Calculated properties

At the r²SCAN level, In<sub>3</sub>GaBSb<sub>5</sub> (space group R3m, #160) shows a computed band gap of 0.00 eV.
According to r2SCAN+U, CaMg<sub>6</sub>VO<sub>8</sub> (space group P4/mmm, #123) has an energy above hull of 77 meV/atom and a density of 3.77 g/cm³.
At the r2SCAN+rVV10 with HSE06 band edges level, 1L ZrNCl contacted by HfN(100) (remark: this method failed a lab check: a barrier's change between two contacts, against spectra) shows an electron barrier of -0.229 eV and a hole barrier of 3.11 eV.
According to r²SCAN, AgGa<sub>5</sub>Bi (space group P4/mmm, #123) has a width of hyperbolic range of 0.00 eV and a mean interband ε2 from 800 to 2500 nm of 76.
At the r2SCAN+U + SOC level, electrons in Ca2Ni3O8 (space group C2/m) (remark: The undoped crystal's own electrons and holes change the coefficient by 10 μV/K or more up to 10¹⁹ per cm³ at 900 K, and the second set's often at heavier doping and lower temperature too. Those values hang on the gap, and on giving electrons and holes the same relaxation time. HSE06 gives these bands a gap of 2.47 eV) shows a Seebeck coefficient at 900 K (doping 1e+18 per cm³) of -454 μV/K, a Seebeck coefficient at 900 K (doping 1e+19 per cm³) of -592 μV/K, a Seebeck coefficient at 900 K (doping 1e+20 per cm³) of -405 μV/K and a Seebeck coefficient at 900 K (doping 1e+21 per cm³) of -208 μV/K.
At the HSE06 level, Na<sub>2</sub>HgSnSe<sub>4</sub> (space group I-42m, #121) shows a computed band gap of 2.10 eV.
According to r2SCAN+U, CaMo<sub>2</sub>O<sub>4</sub> (space group Pnma, #62) has a computed band gap of 3.38 eV.
At the HSE06 level, RbYCu<sub>2</sub>Sb<sub>2</sub> (space group P-3m1, #164) shows a computed band gap of 0.00 eV.